Calculations on Cu₃Al in C2/m with PET-OMAD-S (machine-learned potential) (remark: doubtful) yield a unit-cell volume of 95.44 Å³ and a number of atoms in the cell of 8.